DFT results

When antimony telluroiodide (SbTeI) in C2/m, no. 12 is calculated with r²SCAN+rVV10 and r²SCAN, the electron Fröhlich parameter αe is 1.07, the electron polaron binding energy Ep is 14 meV, the polaron mass for electrons is 0.32 m_e, the dimensionless Fröhlich hole–phonon coupling constant is 1.56, the hole polaron stabilization energy is 20 meV and the polaron-renormalised hole mass is 0.77 m_e. We ran r²SCAN on Zn3GaCr8S16 in R3m, no. 160 (at 300 K) (remark: metallic, and in good metals electrons carry most of the heat; the lattice part leaves out scattering by electrons, so may be too high) and found that its lattice component of thermal conductivity (κl) is 17 W/(m·K), its isotopically pure lattice thermal conductivity is 18 W/(m·K), its lattice thermal conductivity of a polycrystal with 100 nm grains is 7.2 W/(m·K), its phonon thermal diffusivity is 8.5 mm²/s, its heat capacity at constant volume (Cv) is 2.04 MJ/(m³ K) and its anharmonic linewidth/frequency (heat-capacity-weighted, %) is 0.66. We ran r²SCAN on Ca3Si2P4 in P21/c, no. 14 (at 600 K) and found that its κL,a is 3.1 W/(m·K), its κL along b is 3.0 W/(m·K) and its lattice thermal conductivity along the c axis is 3.6 W/(m·K). When V3PtN in Pm-3m is calculated with HSE, the softest optical mode frequency at q = 0 (negative if unstable) is 150.4 cm-1. When Ba3TiMo2O9 in C2, no. 5 is calculated with r²SCAN+U, the G is 99.9 GPa, the elastic modulus (E) is 251 GPa, the negative ratio of transverse to axial strain is 0.25, the crystallographic density Dx is 6.60 g/cm³, the bulk modulus B is 169 GPa and the A^U is 0.02. We ran r²SCAN on substitutional gallium on the aluminum site in NbNi2Al in P63/mmc, no. 194 (1 in 8) and found that its substitution energy is 0.28 eV. When Zr2RhGe2 in P4/mbm, no. 127 is calculated with r²SCAN, the plasma energy is 1.99 eV, the vF,rms is 2.32 ×10⁵ m/s, the product of resistivity and mean free path is 33.2 ×10⁻¹⁶ Ω m², the minimum plasma energy ħω_p is 1.26 eV, the maximum plasma energy ħω_p is 2.95 eV and the ρ0λ along the best axis is 15.4 ×10⁻¹⁶ Ω m². When Tl3Bi(AsO4)2 in P-3m1 is calculated with r²SCAN, the heat of formation is -1.23 eV per atom.